Calculated properties

With PBEsol, we obtain for Co$_5$CuAl$_4$ (P4/mmm) (cell parameters taken from Ir$_5$CuAl$_4$) an avg. NN distance r$_{NN}$ of 2.570 Å and an average distance from the Co site to the atoms in its nearest-neighbour shell of 2.674 Å.
With r2SCAN, we obtain for a statistically disordered mixed crystal of Ca$_{0.75}$Ce$_{0.25}$Rh$_2$ (Fd-3m) an average volume per atom of 18 Å^3/atom.
With r2SCAN, we obtain for Sm3MnAlS7 (P63) a largest local spin moment inside an atomic sphere, neglecting 4f moments of 4.20 μB, a mean spin splitting ⟨ΔE$_s$⟩ of the filled bands (topmost 1 eV) of 0.019 eV, an average spin splitting within 1 eV above the conduction band minimum of 0.022 eV and a relative energy of the lowest-lying non-altermagnetic spin structure (lowest altermagnet taken as zero) of 0.1 meV per magnetic atom.
Calculations on Ba2MoO5 (Pna21) with r2SCAN yield a modulus of rigidity of 38.2 GPa, an E-modulus of 96.4 GPa, a Poisson coefficient of 0.26, a ρ of 6.04 g cm⁻³, a hydrostatic bulk modulus of 62.8 GPa and a universal anisotropic index of 0.50.